Computed values

DFT (r2SCAN) run on tetragonal AuYSe2 (P-421m, #113) finished: Vzz(Y) = -3.00 ×10²¹ V/m², EFG asymmetry parameter η at the Y site = 0.63, Vzz(Se) = 17.5 ×10²¹ V/m², EFG asymmetry parameter η at the Se site = 0.86
DFT (r2SCAN) run on SrAgIn5 (P4/mmm) finished: Vzz(Sr) = 0.61 ×10²¹ V/m², EFG asymmetry parameter η at the Sr site = 0.00, magnitude of the Sr quadrupole coupling constant = 4.52 MHz, highest ν_NQR(Sr) = 0.753 MHz